r2SCANh predicts that Tl2CdSnSe4 [I-42m] has a unit-cell volume (16 atoms) of 461.0 Å³. DFT (PBEsol) gives TaMoCoPt [P-1] a unit cell volume (4 atoms) of 57.08 Å³. SevenNet-0 (machine-learned potential) predicts that SbAs (antimony arsenide) [R3m] has a volume of the unit cell (hexagonal axes, 6 atoms) of 160.3 Å³ and a volume per atom of 26.72 Å³. DFT (PBE) gives YScGeSiO7 [P1] a volume of the conventional unit cell (Z = 1) of 142.6 Å³. HSE06 hybrid DFT gives Zr3TiO8 [P-1] a unit cell volume of 272.2 Å³ and a number of formula units Z of 2. r2SCAN+rVV10 predicts that YIn3Br6 [P21/c] has a volume of the conventional unit cell of 678.4 Å³, a number of formula units Z of 2 and a volume per atom of 33.92 Å³. r2SCAN meta-GGA gives Lu4IrCd [F-43m] a unit-cell volume (96 atoms) of 2336 Å³. DFT-LDA gives Pd2Co2GeSi [P-6m2] (remark: not the ground state) a conventional cell volume of 73.91 Å³ and a number of formula units Z of 1. r2SCAN+rVV10 predicts that TaRuS4 [Amm2] has a volume of the unit cell of 223.0 Å³ and a number of atoms in the cell of 12. DFT-LDA predicts that CoI2 (cobalt(II) iodide) [P-3m1] has a conventional cell volume of 73.85 Å³ and a number of formula units Z of 1. DFT (PBEsol) gives PbGe3O8 [C2/m] a unit-cell volume of 251.5 Å³ and a number of formula units Z of 2. r2SCAN+rVV10 gives marcasite-type ruthenium ditelluride a volume of the unit cell of 137.2 Å³ and a number of atoms in the cell of 6. vdW-DF2 gives Y3Au2Al7 [R-3m] a cell volume (hexagonal axes) of 733.3 Å³ and a number of formula units Z of 3. HSE06 hybrid DFT gives BaCe2Se3 [P-3m1] (remark: doubtful) a volume of the unit cell (Z = 1) of 179.8 Å³ and a volume per atom of 29.97 Å³. HISS gives TaMoSi [Fmmm] a unit cell volume (24 atoms) of 358.9 Å³. r2SCAN meta-GGA gives Ag2ZnSiO4 [Pc] a unit cell volume (16 atoms) of 207.8 Å³.